Calculated properties

Compound	Space group	Functional	Result
monoclinic Cs3 Fe1 O3	P2₁/c	r²SCAN+U shifted to the HSE06 gap	refractive index at 34° from [001] at a wavelength of 589 nm 1.85; RI at 589 nm (along b) 1.91; real part of the refractive index at 589 nm with the electric field 50° off the a axis 1.93
monoclinic Al7 Bi4 Co1 O18	P2	r²SCAN+U shifted to the HSE06 gap	RI at 589 nm (along b) 2.04; refractive index at 24° from [001] at a wavelength of 589 nm 2.05; real part of the refractive index at 589 nm with the electric field 24° off the a axis 2.06